{"compound": "monoclinic Al2Pd8V", "space_group": "C2/m", "method": "r²SCAN", "absolute value of the nuclear quadrupole coupling constant of aluminum [MHz]": 3.71, "Al NQR frequency ν_NQR (highest line) [MHz]": 1.03}